Calculated properties

r²SCAN gives Ti7Zn2In3 (Fmmm) a ρλ along the worst axis of 41.4 ×10⁻¹⁶ Ω m².
r²SCAN predicts that Mo2RhIr5 (Amm2, #38) has a ρλ along the worst axis of 10.5 ×10⁻¹⁶ Ω m².
r²SCAN gives VIr2Zn (P4/mmm, #123) a ρλ along the worst axis of 8.40 ×10⁻¹⁶ Ω m² and a current spin polarization of -3 %.
r²SCAN predicts that V2IrPd3 (Pmm2) has a ρλ along the worst axis of 24.5 ×10⁻¹⁶ Ω m².
r²SCAN gives TiNbSi2Sb2 (P4mm, #99) a ρλ along the worst axis of 53.3 ×10⁻¹⁶ Ω m².
r2SCAN+rVV10 gives Zr3SbSe8 (R-3m) a ρλ along the worst axis of 934 ×10⁻¹⁶ Ω m².
r²SCAN predicts that Nb9Te2S3 (P2_1/m, #11) has a ρλ along the worst axis of 55.1 ×10⁻¹⁶ Ω m².
r²SCAN predicts that MgNi2Sn4 (R-3m, #166) has a ρλ along the worst axis of 24.9 ×10⁻¹⁶ Ω m².
r²SCAN predicts that La4CoPd (C2/c) has a ρλ along the worst axis of 25.1 ×10⁻¹⁶ Ω m² and a current spin polarization of 3 %.
r²SCAN predicts that Ba3Au2 (R-3c, #167) has a ρλ along the worst axis of 48.5 ×10⁻¹⁶ Ω m².
r²SCAN predicts that Sr3Ga2Al4 (P-6m2, #187) has a ρλ along the worst axis of 133 ×10⁻¹⁶ Ω m² and a current spin polarization of 16 %.
r2SCAN+rVV10 gives Ti2SbS6 (C2/m, #12) a ρλ along the worst axis of 741 ×10⁻¹⁶ Ω m².
r²SCAN gives La2Al2Ge3 (C2/m, #12) a ρλ along the worst axis of 40.7 ×10⁻¹⁶ Ω m².
r²SCAN gives Hf2Co2Al (Immm, #71) a ρλ along the worst axis of 32.9 ×10⁻¹⁶ Ω m².
r²SCAN gives MnAu5 (P4/mmm) a ρλ along the worst axis of 10.6 ×10⁻¹⁶ Ω m² and a current spin polarization of 28 %.
r²SCAN gives Mn5Sb4 (I4/m, #87) a ρλ along the worst axis of 50.0 ×10⁻¹⁶ Ω m² and a current spin polarization of 87 %.
r²SCAN predicts that ScNiIn2 (Cmcm, #63) has a ρλ along the worst axis of 28.4 ×10⁻¹⁶ Ω m².
r²SCAN predicts that Y6AgSe5 (C2/m, #12) has a ρλ along the worst axis of 40.7 ×10⁻¹⁶ Ω m².
r²SCAN predicts that ZrNiCuAl (P63mc) has a ρλ along the worst axis of 36.1 ×10⁻¹⁶ Ω m² and a current spin polarization of 27 %.
r²SCAN predicts that Mg6Rh5 (Immm, #71) has a ρλ along the worst axis of 17.5 ×10⁻¹⁶ Ω m².
r²SCAN gives Pr3Al4Si6 (P-3m1) a ρλ along the worst axis of 120 ×10⁻¹⁶ Ω m².
r2SCAN+rVV10 gives Pu2NiSb4 (P-4m2) a ρλ along the worst axis of 145 ×10⁻¹⁶ Ω m².
r²SCAN gives MgPd4Pt4 (I4/mmm, #139) a ρλ along the worst axis of 8.40 ×10⁻¹⁶ Ω m².
r²SCAN gives YRuB2 (Pnma, #62) a ρλ along the worst axis of 25.2 ×10⁻¹⁶ Ω m².